Calculated properties

crystal; symmetry; functional; result
rhombohedral NaBe₁₂S₁₂Cl; #146; r2SCAN meta-GGA; unit-cell volume (hexagonal axes, 78 atoms) 1189 Å³
rhombohedral In₃B₂P₂Sb₃; #160; GGA-PBEsol; "unit cell volume (hexagonal axes, Z = 3) 721.2 Å³; volume per atom 24.04 Å³"